Computed values

ZnLuAlTe4 [I-4] | r2SCAN | mean atomic volume: 34.9 A^3/atom
LiVTeO6 [P-31c] | r2SCAN | mean atomic volume: 11.4 A^3/atom
CdTlP3O6 [R3] | PBEsol | mean atomic volume: 16.9 A^3/atom
Ta8AlGaGe2 [P422] | HSE06 | mean atomic volume: 16.8 A^3/atom
Gd3ZrO [P-4m2] | r2SCAN | mean atomic volume: 23.6 A^3/atom
Hf2N2S [P63/mmc] | r2SCAN | mean atomic volume: 14.2 A^3/atom
Ga4In2PSb5 [P3m1] | PBEsol | mean atomic volume: 29.1 A^3/atom
Mg2MnO4 [Cmmm] | r2SCAN+U | mean atomic volume: 10.3 A^3/atom
FePd3Ni4 [Immm] | PBEsol | mean atomic volume: 12.2 A^3/atom
SrMn3(CO3)4 [R32] | r2SCAN+U | mean atomic volume: 11.4 A^3/atom
WAs [Cmcm] | PBEsol | mean atomic volume: 15.6 A^3/atom
Rb2Zn2Sb2I [I4/mmm] | r2SCAN | mean atomic volume: 32.7 A^3/atom